DFT results

With DFT-PBEsol, we obtain for SrAg2S2 (space group I41/amd, no. 141) an E_f of -0.91 eV/atom.
With DFT-r2SCAN, we obtain for RhIr5 (space group P4/mmm) a bulk modulus B of 363 GPa.
Calculations on Ru6AlSi5 (space group Immm) with DFT-r2SCAN yield a mean net atomic charge of Ru from Bader analysis of -1.00 e, a mean net atomic charge of Al from Bader analysis of 2.20 e and a mean net atomic charge of Si from Bader analysis of 0.77 e.
Calculations on the Sc4Mg3Ni(001) surface (space group P4/mmm, no. 123) (outermost layer Mg, subsurface Sc, Mg and Sc) with DFT-r2SCAN yield an electron work function of 3.13 eV.
With rev-vdW-DF2, we obtain for VMoSi4 (space group C2/m, no. 12) (remark: doubtful: it includes the strain energy of another functional's geometry) an E_f of -0.43 eV/atom.
With DFT-r2SCAN, we obtain for AgSbF6 (space group P42/mcm) a distance to the convex hull of 0.0 meV per atom, an atomisation energy per atom of 3.56 eV/atom, a mass density of 4.89 g/cm³ and a spin-orbit-corrected formation energy per atom of -2.213 eV/atom. Experimentally, AgSbF6 (KSbF6 type, cubic, Ia-3) has a density of 4.75 g/cm³ (pycnometry).
Calculations on Tl2TbScTe4 (space group P2/m, no. 10) with DFT-HSE06 (remark: 4f levels left out) yield a computed minimum direct band gap of 0.72 eV.
With DFT-r2SCAN, we obtain for Li18ScHf3Zr5N17 (space group P1, no. 1) a mass density of 5.13 g/cm³, a decomposition energy (negative if stable) of 32 meV per atom and an atomisation energy per atom of 4.94 eV/atom.